Computed values

Compound; Space group; Functional; Result
Sc3C2; R-3m; PBEsol; unit cell volume (hexagonal axes, 15 atoms) 244.2 Å³
LiCu2Al2; P4/nmm; PBEsol; unit cell volume (Z = 2) 155.6 Å³
AgAsO3; R-3c, no. 167; MACE-MPA-0 (machine-learned potential); unit cell volume (hexagonal axes, 30 atoms) 477.8 Å³
OsScTm4Te4; Cm, no. 8; r²SCAN+rVV10; "unit cell volume 548.8 Å³; number of formula units Z 2"
In2PSb; I-42d, no. 122; PET-OMat-S (machine-learned potential); "unit cell volume 497.1 Å³; number of formula units Z 4"
MnAuRhTa; I-4m2, no. 119; r²SCAN; "unit cell volume 123.0 Å³; number of formula units Z 2"
AlZnCu2Sr2; Ibam, no. 72; r²SCAN; unit cell volume (Z = 4) 574.8 Å³
InZnAu; F-43m, no. 216; PBEsol; "unit cell volume (12 atoms) 246.1 Å³; volume per atom 20.51 Å³"
ThS; Fm-3m, no. 225; PBEsol; "unit cell volume 181.0 Å³; number of atoms in the cell 8"
CmHfTa3C5; R3m, no. 160; r²SCAN; unit cell volume (hexagonal axes, 30 atoms) 367.5 Å³
ScLiO2; R-3m, no. 166; r²SCAN; unit cell volume (hexagonal axes, Z = 3) 121.4 Å³
ordered Mg0.5Cd0.5Se; P3m1, no. 156; PBE; "unit cell volume (4 atoms) 113.4 Å³; volume per atom 28.35 Å³"
ordered Sn0.75Ge0.25Se; P4/mmm, no. 123; r²SCAN; "unit cell volume 208.1 Å³; number of atoms in the cell 8"
2H-WSSe; -; LDA; "unit cell volume 109.3 Å³; number of formula units Z 2"
Pb2InAl2PtSr3; Amm2, no. 38; PET-OMAD-S (machine-learned potential); unit cell volume (Z = 2) 468.8 Å³
ordered LaBr2I0.5Cl0.5; Amm2, no. 38; r²SCAN; "unit cell volume 541.2 Å³; number of atoms in the cell 16"
CaZnSn; P4/nmm; PET-OMAD-S (machine-learned potential); unit cell volume (Z = 2) 142.3 Å³
WNb6Si; Pm-3, no. 200; HSEsol; unit cell volume (8 atoms) 133.3 Å³
Nb4Ir4Ga5; P-43m; r²SCAN; "unit cell volume 223.1 Å³; number of formula units Z 1"
CaZrO2; P63/mmc; r²SCAN; "unit cell volume 100.5 Å³; number of formula units Z 2"
As5P3; P3m1, no. 156; r²SCAN+D3(BJ); "unit cell volume (8 atoms) 186.4 Å³; volume per atom 23.30 Å³"
BaMnF6; Fm-3m; r²SCAN+U; "unit cell volume 676.8 Å³; number of formula units Z 4"
ZnSrBr4; I4_1/a, no. 88; r²SCAN+rVV10; "unit cell volume 708.0 Å³; number of atoms in the cell 24; volume per atom 29.50 Å³"
Ni2CoRuFe3; Amm2, no. 38; PBEsol; unit cell volume (28 atoms) 317.3 Å³
InSc4N5; R-3m, no. 166; PET-OMAD-S (machine-learned potential); "unit cell volume (hexagonal axes) 342.8 Å³; number of formula units Z 3"
ZrIrBe4; F-43m; r²SCAN; unit cell volume (24 atoms) 265.4 Å³
AuV8; I4/mmm, no. 139; PBEsol; "unit cell volume 240.4 Å³; number of formula units Z 2"
AlSrBa2O; P4/mmm, no. 123; r²SCAN; "unit cell volume 155.4 Å³; number of atoms in the cell 5"
Li2ZrO3; C2/m; r²SCAN; "unit cell volume 247.2 Å³; number of formula units Z 4"
TcVF6; R-3, no. 148; r²SCAN+U; "unit cell volume (hexagonal axes) 322.3 Å³; number of atoms in the cell 24; volume per atom 13.43 Å³"
VSn2LiO6; P2_1/c, no. 14; r²SCAN+U; "unit cell volume 485.6 Å³; number of atoms in the cell 40; volume per atom 12.14 Å³"
Sn2GeHfO8; Pmmm, no. 47; r²SCAN; "unit cell volume (Z = 1) 138.6 Å³; volume per atom 11.55 Å³"